DFT results

RePd5Ge [P4/mmm, no. 123] by GGA-PBEsol => volume of the conventional unit cell (Z = 1) 105.9 Å³
Mg2CdZn2Se5 [R3m] by HSE => volume of the conventional unit cell (hexagonal axes, 30 atoms) 767.1 Å³
TiMo4 [R-3m, no. 166] by PET-OMat-S (machine-learned potential) => volume of the conventional unit cell (hexagonal axes, 15 atoms) 236.1 Å³
RbPbCl3 [I4mm, no. 107] by r2SCAN+rVV10 => volume of the conventional unit cell 365.3 Å³, number of formula units Z 2
PdAu2Zn2 [R-3m, no. 166] by MACE-MPA-0 (machine-learned potential) => volume of the conventional unit cell (hexagonal axes) 240.8 Å³, number of atoms in the cell 15
HfAu3 [Pmmn, no. 59] by BEEF-vdW => volume of the conventional unit cell 150.0 Å³, number of formula units Z 2
Mg2Ni3Cd3 [P4/mmm, no. 123] by GGA-PBEsol => volume of the conventional unit cell 125.1 Å³, number of atoms in the cell 8, volume per atom 15.64 Å³
K2Li2MoO4 [C2/m, no. 12] by CHGNet 0.3.0 (machine-learned potential) => volume of the conventional unit cell (18 atoms) 252.1 Å³
MnTe [Fm-3m, no. 225] by GGA-PBE (remark: not the ground state) => volume of the conventional unit cell (8 atoms) 186.5 Å³, volume per atom 23.31 Å³
MgIrCoAl [F-43m] by PET-OMat-S (machine-learned potential) => volume of the conventional unit cell 216.0 Å³, number of atoms in the cell 16
Ca2HfZrO6 [Fm-3m, no. 225] by GGA-PBEsol => volume of the conventional unit cell 544.4 Å³, number of atoms in the cell 40
CaScSb [P4/nmm, no. 129] by PET-OMAD-S (machine-learned potential) => volume of the conventional unit cell 157.8 Å³, number of formula units Z 2, volume per atom 26.30 Å³
Sc4O3 [I4/mmm, no. 139] by r²SCAN => volume of the conventional unit cell (Z = 2) 180.5 Å³
SnSi3 [Pmmn, no. 59] by B1WC => volume of the conventional unit cell 183.3 Å³, number of formula units Z 2
TiSiC2 [P63mc] by PET-MAD-S 1.6+D3(BJ) (machine-learned potential) => volume of the conventional unit cell 92.44 Å³, number of atoms in the cell 8, volume per atom 11.56 Å³
Ba5SrLa2Cd8 [I4/mmm, no. 139] by PET-MAD-S 1.6 (machine-learned potential) => volume of the conventional unit cell (32 atoms) 1110 Å³